Calculated properties

r²SCAN run on As4 Au2 Ca3 Zn2 (space group P-3m1) finished: hull distance = 22 meV per atom, cohesive energy per atom = 3.39 eV per atom, electronic DOS g(E_F) = 0.03 per eV per atom, γ_band = 0.8 mJ/(mol K²), mass density = 6.49 g/cm³, heat of formation with spin-orbit effects included = -0.893 eV per atom
r²SCAN run on NiMn2Te4 (space group Fd-3m) finished: hull distance = 68 meV per atom, cohesive energy per atom = 3.26 eV per atom, electronic DOS g(E_F) = 0.59 per eV per atom, γ_band = 9.73 mJ/(mol K²), mass density = 6.43 g/cm³, heat of formation with spin-orbit effects included = -0.371 eV per atom
r²SCAN run on Hf2 V9 Zr1 (space group R-3m) finished: hull distance = 83 meV per atom, cohesive energy per atom = 4.96 eV per atom, electronic DOS g(E_F) = 1.13 per eV per atom, γ_band = 32.0 mJ/(mol K²), mass density = 7.76 g/cm³, heat of formation with spin-orbit effects included = 0.077 eV per atom
r²SCAN run on Au4 Cu5 Ta1 (space group P4/mmm) finished: hull distance = 61 meV per atom, cohesive energy per atom = 4.12 eV per atom, electronic DOS g(E_F) = 0.36 per eV per atom, γ_band = 8.5 mJ/(mol K²), mass density = 14.72 g/cm³, heat of formation with spin-orbit effects included = -0.021 eV per atom
r²SCAN run on Hf5 Ir1 Zn4 (space group P4/mmm) finished: hull distance = 45 meV per atom, cohesive energy per atom = 4.87 eV per atom, electronic DOS g(E_F) = 0.34 per eV per atom, γ_band = 7.9 mJ/(mol K²), mass density = 12.7 g/cm³, heat of formation with spin-orbit effects included = -0.387 eV per atom
r2SCAN+rVV10 run on In1 Ir2 Te3 (space group P-3m1) finished: hull distance = 112 meV per atom, cohesive energy per atom = 4.46 eV per atom, electronic DOS g(E_F) = 0.58 per eV per atom, γ_band = 8.22 mJ/(mol K²), mass density = 10.25 g/cm³, heat of formation with spin-orbit effects included = -0.220 eV per atom
r²SCAN run on Tl-2234 (Tl-2234) (Tl2Ba2Ca3Cu4O12) finished: hull distance = 5 meV per atom, cohesive energy per atom = 4.60 eV per atom, electronic DOS g(E_F) = 0.09 per eV per atom, γ_band = 4.8 mJ/(mol K²), mass density = 6.60 g/cm³, heat of formation with spin-orbit effects included = -1.806 eV per atom
r²SCAN run on Au6 In1 Li1 (space group P-6m2) finished: hull distance = 5 meV per atom, cohesive energy per atom = 3.31 eV per atom, electronic DOS g(E_F) = 0.26 per eV per atom, γ_band = 4.88 mJ/(mol K²), mass density = 15.49 g/cm³, heat of formation with spin-orbit effects included = -0.249 eV per atom
r²SCAN run on Ca5 Mg1 Sr2 (space group I4/mmm) finished: hull distance = 49 meV per atom, cohesive energy per atom = 1.94 eV per atom, electronic DOS g(E_F) = 1.28 per eV per atom, γ_band = 24.08 mJ/(mol K²), mass density = 1.93 g/cm³
r²SCAN run on Al3 Au4 Cu1 Y2 (space group P-4m2) finished: hull distance = 70 meV per atom, cohesive energy per atom = 4.32 eV per atom, electronic DOS g(E_F) = 0.53 per eV per atom, γ_band = 12.5 mJ/(mol K²), mass density = 9.58 g/cm³, heat of formation with spin-orbit effects included = -0.697 eV per atom
r²SCAN run on Au8 Pd1 Y2 (space group Immm) finished: hull distance = 87 meV per atom, cohesive energy per atom = 4.12 eV per atom, electronic DOS g(E_F) = 0.38 per eV per atom, γ_band = 10.0 mJ/(mol K²), mass density = 14.33 g/cm³, heat of formation with spin-orbit effects included = -0.507 eV per atom
r2SCAN+rVV10 run on YSnBi (space group Cmcm) finished: hull distance = 62 meV per atom, cohesive energy per atom = 4.15 eV per atom, electronic DOS g(E_F) = 0.33 per eV per atom, γ_band = 2.34 mJ/(mol K²), mass density = 8.29 g/cm³, heat of formation with spin-orbit effects included = -0.687 eV per atom